GaLi2NaSb2 (No. 26) | DFT (r2SCAN) | calculated band gap E_g: 0.19 eV
Zn2MgF6 (No. 136) | DFT (PBEsol) | calculated band gap E_g: 4.28 eV
La2H4Po (No. 166) | hybrid DFT (HSE06) | calculated band gap E_g: 2.13 eV
PuZnKO5 (No. 15) | hybrid DFT (HSE06) | calculated band gap E_g: 2.75 eV
Ba2AgO (P21/c) | r2SCAN+rVV10 | calculated band gap E_g: 0.00 eV
SnCa2Te3 (No. 71), +2% uniaxial deformation along [010], cell otherwise fixed | hybrid DFT (HSE06) | calculated band gap E_g: 1.55 eV
Sc2Ba3O5Te (No. 123) | GW (G0W0 from r2SCAN) | calculated band gap E_g: 3.46 eV
Hf3CoS6 (No. 148) | hybrid DFT (HSE06) | calculated band gap E_g: 0.00 eV
VNbSc2Si2 (No. 115) | hybrid DFT (HSE06) | calculated band gap E_g: 0.00 eV
VMoTe4 (No. 164), (0001) in-plane biaxial strain of +1% | PBEsol+SOC | calculated band gap E_g: 0.00 eV
CaAg2(CO3)2 (P-3) | hybrid DFT (HSE06) | calculated band gap E_g: 3.94 eV
barium orthothiosilicate (Ba2SiS4) (No. 62) | hybrid DFT (HSE06) | calculated band gap E_g: 4.08 eV
SnIn2Si3O11 (No. 1) | DD-r2SCANH | calculated band gap E_g: 5.77 eV
TaNi3Al2 (P4/mmm) | hybrid DFT (HSE06) | calculated band gap E_g: 0.00 eV
Co4Y2Si3P (No. 99) | DFT (r2SCAN) | calculated band gap E_g: 0.00 eV
C14H15NO4 (No. 2) | hybrid DFT (HSE06) | calculated band gap E_g: 3.06 eV